DFT results

crystal	space group	method	result
Co4Pt5Cu	P4/mmm	EAM (force field)	unit cell volume 128.7 Å³; number of formula units Z 1
MoW<sub>2</sub>O<sub>9</sub>	Cmmm	PET-OMAD-S (machine-learned potential)	unit cell volume 360.2 Å³; number of formula units Z 2
Mo3P	I-42m	PET-OMat-S (machine-learned potential)	volume of the unit cell (32 atoms) 467.6 Å³
Mn<sub>3</sub>Cr<sub>2</sub>Fe<sub>3</sub>Co<sub>3</sub>Si<sub>5</sub>	R3m	MACE-MPA-0 (machine-learned potential)	unit cell volume (hexagonal axes, Z = 3) 521.4 Å³
SrPd	P2<sub>1</sub>/m	PET-MAD-S 1.6 (machine-learned potential)	volume of the conventional unit cell 108.9 Å³; number of atoms in the cell 4
MnP-type PtGe	-	revPBE	unit cell volume (Z = 4) 137.0 Å³
AuTl	Pnma	HSE06	cell volume (Z = 4) 194.2 Å³
Mn<sub>2</sub>OSe	P-4m2	PBEsol	unit cell volume 62.80 Å³; number of formula units Z 1
AuSbTe<sub>2</sub>	R3m	PBE	unit cell volume (hexagonal axes) 334.1 Å³; number of atoms in the cell 12
Pb3SnS4	P21/m	HSE06	unit cell volume (Z = 2) 427.9 Å³
BaHgSnS<sub>4</sub>	Ama2	r²SCAN+rVV10	conventional cell volume 781.5 Å³; number of atoms in the cell 28; volume per atom 27.91 Å³
ZrCo<sub>6</sub>Ge<sub>6</sub>	P6/mmm	r2SCAN	unit cell volume 167.7 Å³; number of formula units Z 1